DFT results

[BEEF-vdW, on RPBE's structures] GdCd2Sn (space group P4/mmm), (001) surface: H adsorption energy (BEEF-vdW) = 0.12 eV